Computed values

Task: estimate the r2SCAN result for Cu2SnTeS2 (Imm2, orthorhombic).
Answer: lattice thermal conductivity along the most conductive direction at room temperature (BTE, r2SCAN) 5.55 W/m-K

Q: What does r2SCAN+rVV10 give for Ag2MgGeS4 (I-4)?
A: The lattice thermal conductivity along the most conductive direction at room temperature (BTE, r2SCAN) is 0.61 W/m-K.

Q: What does r2SCAN+rVV10 give for BiGa2Se4 (P4/nnc)?
A: The lattice thermal conductivity along the most conductive direction at room temperature (BTE, r2SCAN) is 4.73 W/m-K.

Task: estimate the r2SCAN result for PbHfO4 (Cmmm, orthorhombic) (temperature: 300, grain: 20).
Answer: lattice thermal conductivity along the most conductive direction at room temperature (BTE, r2SCAN) 28.53 W/m-K, Tr(κL)/3 of the isotopically pure material at room temperature (BTE, r2SCAN functional) 21.98 W/m-K, four-phonon contribution to the total scattering rate of heat-carrying phonons at room temperature (BTE, r2SCAN) 4.7 %, mean free path above which phonons carry half of the heat at room temperature (Boltzmann transport, r²SCAN) 46.9 nm, BTE-calculated LTC along the a axis at room temperature using r2SCAN 20.04 W/m-K and BTE-calculated b-direction phonon thermal conductivity κph at room temperature in r2SCAN 17.10 W/m-K

Task: estimate the r2SCAN result for In3GaN4 (Cm, monoclinic).
Answer: lattice thermal conductivity along the most conductive direction at room temperature (BTE, r2SCAN) 63.10 W/m-K

Task: estimate the r2SCAN+rVV10 result for Na2ZrS3 (C2/m, monoclinic).
Answer: lattice thermal conductivity along the most conductive direction at room temperature (BTE, r2SCAN) 3.08 W/m-K

Q: What does r2SCAN give for SrTeO4 (Pbcn)?
A: The lattice thermal conductivity along the most conductive direction at room temperature (BTE, r2SCAN) is 3.91 W/m-K and the proportion of κ_lat remaining with grain-boundary scattering in 50 nm grains at room temperature (r²SCAN meta-GGA) is 63.7 %.

Task: estimate the r2SCAN+rVV10 result for GaGeAs (P3m1, trigonal).
Answer: lattice thermal conductivity along the most conductive direction at room temperature (BTE, r2SCAN) 40.68 W/m-K

Task: estimate the r2SCAN result for Rb2HgZn2GeTe6 (C2/c, monoclinic) (temperature: 300).
Answer: lattice thermal conductivity along the most conductive direction at room temperature (BTE, r2SCAN) 0.34 W/m-K, Tr(κL)/3 of the isotopically pure material at room temperature (BTE, r2SCAN functional) 0.29 W/m-K, four-phonon contribution to the total scattering rate of heat-carrying phonons at room temperature (BTE, r2SCAN) 20.1 %, mean free path above which phonons carry half of the heat at room temperature (Boltzmann transport, r²SCAN) 15.2 nm, BTE-calculated LTC along the a axis at room temperature using r2SCAN 0.34 W/m-K and BTE-calculated b-direction phonon thermal conductivity κph at room temperature in r2SCAN 0.33 W/m-K

Q: What does r2SCAN give for BaLa2Mn4As4O2 (I4/mmm) (temperature: 300) (remark: without scattering by spins)?
A: The lattice thermal conductivity along the most conductive direction at room temperature (BTE, r2SCAN) is 7.51 W/m-K, the Tr(κL)/3 of the isotopically pure material at room temperature (BTE, r2SCAN functional) is 5.89 W/m-K, the BTE-calculated LTC along the a axis at room temperature using r2SCAN is 7.51 W/m-K, the BTE-calculated b-direction phonon thermal conductivity κph at room temperature in r2SCAN is 7.51 W/m-K and the lattice thermal conductivity κL in the c direction at room temperature from the phonon BTE with the r2SCAN functional is 2.62 W/m-K.